1. Sc5AsS4 (C2/m): r2SCAN K0 102 GPa
2. tetragonal Nb5Se4(100) on an orthorhombic SiS2(100) substrate: r²SCAN+rVV10 (remark: this method failed a lab check: work of separation) interface separation energy 0.338 J m-2